DFT results

Crystal	Space group	Case	experiment	Method	Remark	Result
RhF3(01-12) deposited on SnWO4(010)	-	-	-	r²SCAN+rVV10	-	ideal work of separation (W_sep) 1.41 J/m^2; shortest interfacial contact distance 2.16 Å; interfacial dipole 3.19 eV
BaSrAu	P3m1	-	-	r²SCAN+rVV10	-	calculated energy gap including spin-orbit interaction 0.00 eV
GaAsO3	R3m	-	-	PET-MAD-S 1.6 (machine-learned potential)	-	C11 227.9 GPa; C12 127.8 GPa; C13 35.94 GPa; C33 136.8 GPa; C44 7.54 GPa
gadolinium cuprate (Gd2CuO4)	I4/mmm	-	optical gap 1.36 eV	HSE06+D3	-	calculated Eg 2.53 eV
Li3AsSe3S	Cm	on the lattice of Li3SbSe3S	-	DFT (r2SCAN)	-	lowest zone-center optical phonon frequency (negative if imaginary) 65.55 cm-1
TiN(100) deposited on CdF2(110), coincidence cell 2	-	-	-	r²SCAN+rVV10	this method failed a lab check: work of separation	ideal work of separation (W_sep) 1.58 J/m^2
CrAmOS2	C2/m	-	-	r²SCAN shifted to the HSE06 gap	-	refractive index n (λ → ∞) 3.05; optical permittivity ε_opt 9.32; n(589 nm) 3.45; long-wavelength birefringence 0.420; birefringence (λ = 589 nm) 0.480; threshold energy for direct absorption of 1 per micrometer 1.56 eV
LaGeBi	Cmcm	-	-	r²SCAN+rVV10	-	absorptive part of the interband relative permittivity at 0.5 eV 44; absorptive part of the interband relative permittivity at 0.75 eV 32; absorptive part of the interband relative permittivity at 1 eV 25; absorptive part of the interband relative permittivity at 1.25 eV 18; absorptive part of the interband relative permittivity at 1.5 eV 14; absorptive part of the interband relative permittivity at 2 eV 14
Ca6Se3O2	C2/m	-	-	DFT (r2SCAN)	-	V/N 22.7 Å³/atom
V5MoGe2	P-4m2	-	-	DFT (r2SCAN)	-	absorptive part of the interband relative permittivity at 0.5 eV 68; absorptive part of the interband relative permittivity at 0.75 eV 56; absorptive part of the interband relative permittivity at 1 eV 44; absorptive part of the interband relative permittivity at 1.25 eV 48; absorptive part of the interband relative permittivity at 1.5 eV 39; absorptive part of the interband relative permittivity at 2 eV 33
MgMn(SeO4)2	I-4m2	at 300 K	-	r²SCAN+U	-	phonon thermal conductivity 2.0 W/(m K); lattice thermal conductivity κ_pure of isotopically pure material 2.0 W/(m K); lattice thermal conductivity at a grain size of 100 nm 1.8 W/(m K); thermal diffusivity due to phonons 0.77 mm²/s; isochoric heat capacity Cv 2.60 MJ/(m³ K); mode-heat-capacity-weighted average anharmonic linewidth as a percentage of frequency 6.3
MgMoN2	P6_3/mmc	+0.5% uniaxial strain along [11-20]	-	hybrid DFT (HSE06)	-	calculated lowest direct band-gap energy E_dir 2.411 eV; directionally averaged hole effective mass (harmonic mean) 0.408 mₑ; E_strained − E_unstrained 0.380 meV atom⁻¹; uniaxial normal stress (compression negative) 2.695 GPa
BaIrB	Cmce	-	-	DFT (r2SCAN)	-	ε1 at 633 nm 4.6; absorptive part ε2 of the complex permittivity for 633 nm light 13
amorphous Si87Ba13 oxynitride with 55% N	-	-	-	r²SCAN+rVV10	a learned potential made the glass	average Born effective charge of Ba 2.71 e; average Born effective charge of N -2.26 e; average Born effective charge of O -1.93 e; average Born effective charge of Si 3.15 e
Co2Ni3Cu	P-3m1	-	-	DFT (r2SCAN)	-	μ_0M_s 1.03 T; spin polarisation at the Fermi level -64 %
CsYZnTe2Se	Cmcm	-	-	r²SCAN+rVV10 shifted to the HSE06 gap	-	calculated E_onset − Eg 0.16 eV; threshold energy for direct absorption of 10 per micrometer 2.92 eV; α at 589 nm (direct transitions only) 0.00 per μm; theoretical maximum power conversion efficiency of a 0.5 μm thick solar cell from direct absorption 16.2 %
VWAl	P3m1	-	-	MACE-MPA-0 (machine-learned potential)	without LO-TO splitting	top zone-centre optical mode 320 cm-1
RbZn4(BO3)3	P2/c	vacant O site, site 4g at 0.04 0.25 0.89, in the growth that favours it most	-	r²SCAN with HSE06 band edges	further charges may be stable	defect formation energy at mid-gap 1.79 eV
Ba2La4CuPtO10	Cmmm	at 600 K	-	DFT (r2SCAN)	-	median phonon mean free path for heat conduction 4.4 nm; κ-weighted median phonon speed 2.4 km/s; median τ of heat-carrying phonons 2.3 ps
monoclinic ZrO2	P21/c	Hf on Zr's site next to La on Zr's site	-	hybrid DFT (HSE06)	-	binding energy Eb (Fermi level in the middle of the gap, > 0 is attractive) 0.01 eV; binding energy Eb (Fermi level at the conduction band minimum, > 0 is attractive) 0.01 eV; binding energy Eb (neutral defects, > 0 is attractive) 0.04 eV
Ca2Ni2Ga3	C2/m	-	-	DFT (PBEsol)	-	average DOS within approximately ±0.2 eV of the Fermi level 0.420 states/eV per atom
Rb3TlTe4	Immm	-	-	hybrid DFT (HSE06)	-	calculated min. direct gap 0.79 eV; calculated energy gap including spin-orbit interaction 0.42 eV; calculated spin-orbit-corrected direct band-gap energy 0.58 eV
Ba2ScO3F	I4mm	vacant O site, site 4b at 0 0.5 0.14	-	r²SCAN with HSE06 band edges	further charges may be stable	E_ZPL (hole capture, initial charge +1) 2.83 eV; average phonon energy for hole capture in charge state +1 49 meV
V4MnRu3	P4/mmm	-	-	DFT (r2SCAN)	-	V 3d electron count per atom (filled states) 3.8; occupied V 3d band center relative to the Fermi level -2.57 eV; Mn 3d electron count per atom (filled states) 5.8; occupied Mn 3d band center relative to the Fermi level -2.66 eV; Ru 4d electron count per atom (filled states) 7.3; occupied Ru 4d band center relative to the Fermi level -3.53 eV
Rh2TiIn	I4/mmm	-	-	DFT (r2SCAN)	-	mean imaginary part of the interband dielectric function from 800 to 2500 nm 18
CaPdPb	P-62m	-	-	DFT (r2SCAN)	-	density of states at the Fermi level 0.48 per eV per atom
Ca2LaFe3O8	Pmc21	-	-	r²SCAN+U shifted to the HSE06 gap	-	refractive index n (λ → ∞) 2.11; optical permittivity ε_opt 4.44; n(589 nm) 2.18; long-wavelength birefringence 0.019; birefringence (λ = 589 nm) 0.022; Abbe number 19
InGeTe3	P2_1/m	-	-	r²SCAN+rVV10	-	V/N 30.9 Å³/atom
FeSb2Se4	P-1	-	-	DFT (PBEsol)	not the ground state	average DOS within approximately ±0.4 eV of the Fermi level 0.684 states/eV per atom; spin polarisation near the Fermi level -46.28 %; max. atomic spin moment ms 3.128 μB
MgHf2C	R-3m	-	-	DFT (r2SCAN)	-	ε1 at 633 nm -0.64; absorptive part ε2 of the complex permittivity for 633 nm light 22
Li2Lu2Pd2SiGe	P3m1	3 + 3 superlattice	-	DFT (PBEsol)	-	E_f -0.74 eV/atom
Sc3ZrGa12	P4/mmm	Nb at the Sc position (site 2 of 2), 1 in 6	-	r²SCAN+SOC	-	average DOS within approximately ±0.4 eV of the Fermi level 0.363 states/eV per atom